DFT results

HSEsol+SOC gives Ba2SrCa7Mg2 (I4mm) a volume of the conventional unit cell of 1032 Å³, a number of formula units Z of 2 and a volume per atom of 43.00 Å³. r²SCAN predicts that RhAu (I41/amd) has a volume of the conventional unit cell (8 atoms) of 125.5 Å³. EAM (force field) gives Ta2CuAgAl2 (C2/m) (remark: doubtful: it relaxed to a cell whose proportions differ from the given one's by over 8%) a volume of the conventional unit cell of 196.9 Å³ and a number of formula units Z of 2. r²SCAN predicts that Zr2ZnN (P6_3/mmc) has a volume of the conventional unit cell (Z = 2) of 130.4 Å³. r²SCAN predicts that Sc2Ti3N4 (Immm) has a volume of the conventional unit cell of 203.8 Å³ and a number of formula units Z of 2. r²SCAN+rVV10 gives Cu2Se3 (Fdd2) a volume of the conventional unit cell (Z = 8) of 813.2 Å³ and a volume per atom of 20.33 Å³. SCAN gives Nb2CrMn (Fm-3m) a volume of the conventional unit cell of 231.9 Å³, a number of atoms in the cell of 16 and a volume per atom of 14.49 Å³. r²SCAN+D3(BJ) gives HfTiS4 (P2/m) a volume of the conventional unit cell of 123.7 Å³ and a number of formula units Z of 1. PBE predicts that CsInTe2 (I4/mcm) has a volume of the conventional unit cell of 670.4 Å³ and a number of atoms in the cell of 16. r²SCAN+rVV10 gives SbI3 (Cc) a volume of the conventional unit cell of 675.5 Å³ and a number of formula units Z of 4. LDA predicts that GeSc2S4 (I-4m2) has a volume of the conventional unit cell of 270.0 Å³ and a number of atoms in the cell of 14. PBE gives WGeSiO6 (P2) a volume of the conventional unit cell of 148.1 Å³ and a number of formula units Z of 1. LDA gives CuSnP2 (I-42d) a volume of the conventional unit cell of 323.8 Å³ and a number of atoms in the cell of 16. r²SCAN+U predicts that MnVF6 (P-1) has a volume of the conventional unit cell of 106.1 Å³ and a number of formula units Z of 1. rev-vdW-DF2 gives hexagonal Bi2Ge2Te5 a volume of the conventional unit cell of 281.2 Å³, a number of formula units Z of 1 and a volume per atom of 31.25 Å³. PBEsol gives LiAgNb2O6 (R3) a volume of the conventional unit cell (hexagonal axes, 30 atoms) of 344.0 Å³.